Computed values

We ran PBEsol on the tantalum sulfide TaS2 (P42/mnm) and found that its unit cell volume (Z = 2) is 117.9 Å³.